Simulation summary

CHGNet 0.3.0 (machine-learned potential) run on Mg₂SSe [P-4m2, no. 115] finished: unit-cell volume = 100.5 Å³, number of formula units Z = 1
GGA-PBEsol run on LiRuBr6 [R-3] (remark: not the ground state; doubtful) finished: conventional cell volume (hexagonal axes, 24 atoms) = 574.5 Å³, volume per atom = 23.94 Å³
r²SCAN run on Ni₃MnFe [Cmcm, no. 63] finished: cell volume = 231.1 Å³, number of formula units Z = 4
PET-OMat-S (machine-learned potential) run on AuPt₃Ce₄ [Pmm2, no. 25] finished: unit-cell volume = 193.6 Å³, number of atoms in the cell = 8
GGA-PBE run on FeIr [R-3m, no. 166] finished: cell volume (hexagonal axes) = 80.51 Å³, number of formula units Z = 3
GGA-PBEsol run on AlInP₂ [P-4m2, no. 115] finished: unit cell volume = 90.98 Å³, number of formula units Z = 1
r²SCAN run on Cu₂Ir₃Mg₃B [P-62m, no. 189] finished: unit cell volume (9 atoms) = 119.4 Å³
r2SCAN+rVV10 run on AuV₂S₄ [Imm2, no. 44] finished: unit cell volume (Z = 2) = 261.2 Å³, volume per atom = 18.65 Å³
PET-OMat-S (machine-learned potential) run on Co₈Nb₃Ti [P-4m2, no. 115] finished: unit cell volume = 150.5 Å³, number of atoms in the cell = 12, volume per atom = 12.54 Å³
r2SCAN+rVV10 run on SmKS₂ [R-3m, no. 166] finished: cell volume (hexagonal axes, 12 atoms) = 319.4 Å³
r2SCAN+D3(BJ) run on PdPt₃Te₈ [R-3m, no. 166] finished: conventional cell volume (hexagonal axes) = 960.5 Å³, number of atoms in the cell = 36, volume per atom = 26.68 Å³
PET-OMat-S+D3(BJ) (machine-learned potential) run on PtSnHfSe₆ [R3, no. 146] (remark: doubtful: it relaxed to a cell whose proportions differ from the given one's by over 8%) finished: unit cell volume (hexagonal axes) = 639.7 Å³, number of atoms in the cell = 27
GGA-PBEsol run on Ir₃Ag₂Co₂ [Cm, no. 8] finished: volume of the unit cell = 192.9 Å³, number of atoms in the cell = 14, volume per atom = 13.78 Å³
r²SCAN run on ZrCoSi [P63mc] finished: volume of the conventional unit cell = 90.04 Å³, number of formula units Z = 2
r2SCAN+D3(BJ) run on Ti₂HfS₅Se [P3m1, no. 156] finished: volume of the unit cell (9 atoms) = 186.1 Å³
r²SCAN run on Li2TiTeO6 [Pnn2] finished: unit cell volume (Z = 2) = 209.0 Å³